Calculated properties

SrLaAgTe3(011) surface [Cmcm], terminated by Ag over Te, from the bulk band edges by r2SCAN+rVV10 => surface ionisation energy 5.56 eV
Sc3Sb2Te [Immm] by r2SCAN+rVV10 => average volume of scandium atoms by Bader partitioning 12.3 Å3, average volume of antimony atoms by Bader partitioning 38.2 Å3, average volume of tellurium atoms by Bader partitioning 37.7 Å3
BaSnSb2O8 [P-3m1] by PBEsol => wavenumber of the lowest-lying optical phonon at the Brillouin zone centre (negative if imaginary) -102.5 cm⁻¹, mean high-frequency relative permittivity 3.795, directionally averaged long-wavelength refractive index 1.948
Mn12O7F17 [P1] by r2SCAN+U => elastic modulus c45 -9.5 GPa, elastic modulus c46 -3.0 GPa, elastic modulus c56 1.6 GPa
LiMgAlF6 [P321] by r2SCAN+rVV10 => density ρ 3.23 g/cm³, energy relative to competing phases -15 meV per atom, cohesion energy 5.15 eV atom⁻¹
Zr2Ni2Sn [Cmmm] by r²SCAN => imaginary dielectric function ε_2 (interband only) at 0.5 eV 44, imaginary dielectric function ε_2 (interband only) at 0.75 eV 37, imaginary dielectric function ε_2 (interband only) at 1 eV 32, imaginary dielectric function ε_2 (interband only) at 1.25 eV 20, imaginary dielectric function ε_2 (interband only) at 1.5 eV 16, imaginary dielectric function ε_2 (interband only) at 2 eV 21
AgZnIrF6 [P-31c] by r²SCAN => energy above the hull (EAH) 48 meV per atom, cohesion energy 3.65 eV atom⁻¹, density ρ 6.19 g/cm³, heat of formation with spin-orbit effects included -1.805 eV atom⁻¹
GeV4Se4S4 [F-43m] by r²SCAN => energy above the hull (EAH) 9 meV per atom, cohesion energy 4.39 eV atom⁻¹, density ρ 4.58 g/cm³
TiNbAu [P4/nmm], +2.4% uniaxial strain along [100] by r2SCAN+rVV10 => V/N 17.2 Å³ per atom
BaYAgTe3 [Cmcm] by r²SCAN => Debye temperature (elastic) 180.9 K
NbSnS2Se2 [C2/m], +4.5% shear strain between [010] and [001] by rVV10 => DOS near E_F (about ±0.2 eV) 0.415 states/eV per atom, energy difference ΔE with respect to the unstrained lattice 5.285 meV per atom, shear stress 1.574 GPa
CdInSbTe [R3m] by r²SCAN => κ_lat along the a axis at 300 K from the phonon Boltzmann equation in r2SCAN 6.08 W m-1 K-1, lattice thermal conductivity along the b axis at 300 K (BTE, r2SCAN) 6.08 W m-1 K-1, phonon thermal conductivity along the c axis at 300 K from r2SCAN Boltzmann transport calculations 5.80 W m-1 K-1, phonon mean-free-path at a normalised accumulated thermal conductivity of 0.5 at 300 K (Peierls–Boltzmann equation, r²SCAN) 147.1 nm, average lattice thermal conductivity κ_L at 300 K without isotope scattering (Boltzmann transport equation, r2SCAN) 6.05 W m-1 K-1, four-phonon contribution to the total scattering rate of heat-carrying phonons at 300 K (BTE, r2SCAN) 20.7 %